Computed values

crystal & symmetry & functional & unit cell volume (24 atoms) [Å³] \\
\hline
Li4Sr4BiSb3 & I4mm & DFT-PBEsol & 654.8 \\
Ti2Pt2S7Te & Cm & DFT-PBEsol & 463.6 \\